Calculated properties

Calculations on trigonal TiNbNi2Zn2 (P-3m1, No. 164) with r2SCAN+rVV10 yield a volume of the unit cell (6 atoms) of 79.35 Å³ and a volume per atom of 13.22 Å³.
With PBE+D3(BJ), we obtain for trigonal HfNbSe2Te2 (P3m1, No. 156) a unit cell volume of 149.0 Å³ and a number of atoms in the cell of 6.